We ran dielectric-dependent PBE0 on amorphous Ge1O1.71N0.19 on GaN (remark: a learned potential made the glass) and found that its calculated band gap of the dielectric is 5.841 eV.